Crystal  Symmetry  Method  vib. entropy (50 K) [J/(mol K)]  vib. entropy (100 K) [J/(mol K)]  vib. entropy (200 K) [J/(mol K)]  vib. entropy (298 K) [J/(mol K)]  vib. entropy (600 K) [J/(mol K)]  vib. entropy (1000 K) [J/(mol K)]  expt.
Ti5CuSb3  P63/mcm  r2SCAN  20.7  82.8  197.1  278.1  429.3  542.7  -
Ta3B2  P4/mbm  r2SCAN  5.0  27.0  72.0  108.5  185.5  247.0  -
tetragonal CsRb2SiF7  #127  r2SCAN  55  134  251  336  508  644  -
rhombohedral Sr3NiIrO6  #167  r²SCAN+U  19  74  183  268  441  578  -
orthorhombic Ba4AgCuO6  #63  r2SCAN  38  118  253  352  546  696  -
wurtzite InSb  -  r²SCAN+rVV10  17.2  38.8  68.6  87.6  121.8  147.2  InSb (F-43m): standard entropy 86.2 J/(mol K) (298.15 K)
monoclinic Rb3KTl2Cl6  #12  r²SCAN+rVV10  127  277  467  582  790  942  -
cubic Ca4P6N12S  #217  r2SCAN  18  76  207  331  628  890  -
γ-Li3PS4  -  r2SCAN  16.0  52.0  126.4  187.2  313.6  412.0  -
RbMgScCl6  P-31c  r²SCAN+rVV10  53.1  127.8  245.7  326.7  477.9  591.3  -
Ba3Y2Cu2PtO10  C2/m  r2SCAN  36  124  297  434  716  940  -
Ca3IrN3  Cmcm  r2SCAN  9.8  41.3  107.8  161.0  270.2  356.3  -
monoclinic Mn2VSe6  #12  r²SCAN+rVV10  33.3  106.2  227.7  310.5  462.6  576.0  -
tetragonal Li3AuO3  #136  r2SCAN  9.8  30.1  77.0  121.8  224.0  308.7  -
rhombohedral InGaAsP  #160  r²SCAN+rVV10  18.4  46.8  96.0  131.2  197.6  248.0  -
orthorhombic BaZnOSe  #63  r2SCAN  17.6  52.0  104.4  140.0  206.4  256.8  -
Co2FeF6  P42/mnm  r²SCAN+U  12.6  54.0  144.0  215.1  359.1  470.7  -
CdSnSbP  Cc  r²SCAN+rVV10  28.4  64.8  118.8  155.2  222.8  273.2  -
Sr2YFeO5  Cmc21  r²SCAN+U  13.5  54.0  138.6  207.9  349.2  459.9  -
hexagonal Hf3Nb2Ga3  #193  r2SCAN  25.6  92.0  200.8  274.4  409.6  510.4  -
monoclinic Ba2Co2ClF7  #11  r²SCAN+U  35  113  252  354  552  702  -
Pr2ZrS5  Pnma  r2SCAN  20.0  72.0  168.8  239.2  372.0  472.8  -
hexagonal V4Al23  #194  r2SCAN  19  127  405  626  1066  1404  -
monoclinic KEuSiS4  #4  r2SCAN  30.1  82.6  166.6  226.1  340.9  428.4  -